Simulation summary

| Crystal | Symmetry | System | Functional | Result |
|---|---|---|---|---|
| tolbachite (CuCl2) | C2/m | sheet, 5L | DFT (LDA) | electronic density of states near the Fermi level (within about 0.2 eV) 0.986 states/eV per atom; near-E_F spin polarization -0.73 %; highest spin magnetic moment among all atomic sites 0.045 μB |
| TaNb2W3 | P4/mmm | (110) surface, 9.1 Å film | vdW-DF-cx | electronic density of states near the Fermi level (within about 0.2 eV) 0.809 states/eV per atom |
| Mn2SbBi | R-3m | - | optB88-vdW | electronic density of states near the Fermi level (within about 0.2 eV) 0.509 states/eV per atom; ⟨v_F⟩ 5.904 10⁵ m/s; near-E_F spin polarization 5.34 %; highest spin magnetic moment among all atomic sites 3.793 μB |
| PbFCl-type CeOCl | - | (100) surface plane, 6.0 Å thick film | PBEsol+SOC | electronic density of states near the Fermi level (within about 0.2 eV) 2.565 states/eV per atom; highest spin magnetic moment among all atomic sites 0.903 μB; highest atom-resolved orbital moment m_L in absolute value 1.171 μB |